YTl2BiSe4 in P2/m by SevenNet-0 (machine-learned potential) => VRH shear modulus G 14.34 GPa, modulus of elasticity (Hill average) 37.79 GPa, max. Γ phonon freq. (computed cell) 148.1 cm⁻¹, Hill-averaged Poisson ratio 0.318, polycrystalline P-wave velocity 2.768 km s⁻¹, transverse sound velocity vt of the polycrystalline aggregate 1.430 km s⁻¹